DFT results

ordered Sr₂.₅Ca₀.₅Bi₂ (space group No. 12) by r2SCAN+rVV10 → energy above hull 89 meV/atom, cohesive energy 3.23 eV/atom, states at Fermi level 0.02 per eV per atom, unenhanced Sommerfeld coefficient 0.25 mJ/(mol K²), density 5.50 g/cm³, formation energy with spin-orbit coupling -1.001 eV/atom
ordered InAs₀.₂₅P₀.₇₅ (space group No. 215) by r2SCAN+rVV10, harmonic → ratio of the lowest phonon gap's upper edge to its lower (1 if there is no gap) by r2SCAN 1.22, zero-point energy by r2SCAN 35.6 meV per atom, vibrational entropy at 298 K by r2SCAN 66.8 J/(mol K)
Fe₄HfMg (space group No. 216) by PBEsol+DMFT → electronic heat capacity coefficient γ 99.12 mJ/(mol K²)
Ir₂MgBa₃O₉ (space group No. 164) by r²SCAN → isochoric heat capacity (50 K) 57 J/(mol K), isochoric heat capacity (100 K) 146 J/(mol K), isochoric heat capacity (200 K) 255 J/(mol K), isochoric heat capacity (298 K) 306 J/(mol K), isochoric heat capacity (600 K) 354 J/(mol K), isochoric heat capacity (1000 K) 366 J/(mol K)
HfNbSb (space group Pnma) by r²SCAN → energy above hull 0.0 meV/atom, cohesive energy 5.60 eV/atom, states at Fermi level 0.45 per eV per atom, unenhanced Sommerfeld coefficient 3.18 mJ/(mol K²), density 10.59 g/cm³, formation energy with spin-orbit coupling -0.488 eV/atom
SrTaO2N (space group Cc) by r²SCAN → isochoric heat capacity (50 K) 20.5 J/(mol K), isochoric heat capacity (100 K) 49.5 J/(mol K), isochoric heat capacity (200 K) 83.0 J/(mol K), isochoric heat capacity (298 K) 99.5 J/(mol K), isochoric heat capacity (600 K) 116.5 J/(mol K), isochoric heat capacity (1000 K) 121.5 J/(mol K)
WC-type niobium nitride (NbN) by PET-OMAD-S (machine-learned potential) → entropy at 298.15 K 30.90 J/(mol K); vs measured: NbN (phase not stated): standard entropy 34.5 J/(mol K) (298 K)
AgSrSb₂ (space group No. 129) by r2SCAN+rVV10 → energy above hull 72 meV/atom, cohesive energy 3.26 eV/atom, states at Fermi level 0.57 per eV per atom, unenhanced Sommerfeld coefficient 5.32 mJ/(mol K²), density 6.60 g/cm³, formation energy with spin-orbit coupling -0.588 eV/atom
Y2Zn4GaAl3 (space group P-4m2) by r²SCAN → energy above hull 47 meV/atom, cohesive energy 3.21 eV/atom, states at Fermi level 0.23 per eV per atom, unenhanced Sommerfeld coefficient 5.4 mJ/(mol K²), density 5.39 g/cm³
Ir₇Ru₅ (space group No. 8) by r²SCAN → energy above hull 22 meV/atom, cohesive energy 6.81 eV/atom, states at Fermi level 0.93 per eV per atom, unenhanced Sommerfeld coefficient 26.3 mJ/(mol K²), density 18.41 g/cm³, formation energy with spin-orbit coupling -0.033 eV/atom
Li₂GeF₆ (lithium hexafluorogermanate) (space group No. 150) by r²SCAN → isochoric heat capacity (50 K) 24.3 J/(mol K), isochoric heat capacity (100 K) 71.1 J/(mol K), isochoric heat capacity (200 K) 143.1 J/(mol K), isochoric heat capacity (298 K) 178.2 J/(mol K), isochoric heat capacity (600 K) 210.6 J/(mol K), isochoric heat capacity (1000 K) 219.6 J/(mol K)
(110) ordered Zr₀.₅Ti₀.₅Fe surface (space group No. 123), 6.4 Å film by PBEsol+DMFT → electronic heat capacity coefficient γ 13.246 mJ/(mol K²)